compound	space group	method	result
rhombohedral AgCoF3	No. 167	r2SCAN+U	conventional cell volume (hexagonal axes) 376.8 Å³; number of atoms in the cell 30
In3Ga3AlSb7	R3m	r²SCAN	cell volume (hexagonal axes) 1329 Å³; number of atoms in the cell 42; volume per atom 31.64 Å³
In2SeS	P-6m2	PET-OMAD-S+D3(BJ) (machine-learned potential)	unit-cell volume (8 atoms) 208.6 Å³
tetragonal BAl2As3	No. 119	PET-OMAD-S+D3(BJ) (machine-learned potential)	cell volume V (12 atoms) 229.2 Å³; volume per atom 19.10 Å³